| formula | space group | system | observed | theory | computed energy band gap [eV] |
|---|---|---|---|---|---|
| CuAl₂ | I4/mmm, tetragonal | (001)-plane biaxial strain: +2.4% | unstrained CuAl2 (CuAl2 type, I4/mcm): band gap 0 eV (a metal, no gap) | AM05 | 0.00 |
| TlOCl | P4/nmm, tetragonal | - | - | HSE06 | 0.00 |